compound & symmetry & functional & result \\
\hline
PdNa$_2$C$_4$ & P2$_1$/c & DFT-HSE06 & volume of the unit cell (14 atoms) 213.2 Å³ \\
Sn$_4$AuAg & P4/mmm & DFT-PBEsol & unit-cell volume 149.2 Å³; number of atoms in the cell 6 \\